With r2SCAN+rVV10, we obtain for sodium praseodymium holmium selenide (Na$_2$PrHoSe$_4$) (P2/m) a unit cell volume (Z = 1) of 208.6 Å³. With PBEsol, we obtain for Pb3SeTe2 (Cmmm) a unit cell volume of 342.1 Å³, a number of atoms in the cell of 12 and a volume per atom of 28.50 Å³. With PBEsol, we obtain for intermetallic Co$_2$PtNi$_6$ (C2/m) a unit cell volume of 197.6 Å³ and a number of atoms in the cell of 18. With r2SCAN, we obtain for NaO$_3$Br (P2$_1$3) a unit cell volume (20 atoms) of 294.5 Å³.